{"compound": "Zr2Te", "space_group": "P63/mmc", "method": "SCAN", "DOS within ~0.2 eV of E_F [states/eV per atom]": 0.430}
{"compound": "AgCuS", "space_group": "P63/mmc", "system": "on the lattice of NaCuS", "method": "HSE03", "DOS within ~0.2 eV of E_F [states/eV per atom]": 0.044}
{"compound": "ZrPtPdZn", "space_group": "I-4m2", "method": "BLYP", "DOS within ~0.2 eV of E_F [states/eV per atom]": 0.603, "mean magnitude of the group velocity on the Fermi surface [10⁵ m/s]": 2.732}
{"compound": "Hf2GeSi2", "space_group": "P4/mbm", "method": "WC", "DOS within ~0.2 eV of E_F [states/eV per atom]": 0.682}
{"compound": "Mg2Zn3Al2", "space_group": "C2/m", "system": "(100) surface, 9.1 Å film", "method": "r²SCAN", "DOS within ~0.2 eV of E_F [states/eV per atom]": 0.257}
{"compound": "YbCoIn2", "space_group": "Cmcm", "method": "GGA-PBEsol", "remark": "doubtful", "DOS within ~0.2 eV of E_F [states/eV per atom]": 2.022}
{"compound": "Tl2Se", "space_group": "P-3m1", "method": "GGA-PBEsol", "DOS within ~0.2 eV of E_F [states/eV per atom]": 0.077, "G_H [GPa]": 10.32, "Hill Young's modulus E_H [GPa]": 26.78, "c11 [GPa]": 43.01, "c12 [GPa]": 12.20, "c13 [GPa]": 19.09}
{"compound": "Zr4AsN2S", "space_group": "P-6m2", "method": "HSE", "DOS within ~0.2 eV of E_F [states/eV per atom]": 0.337}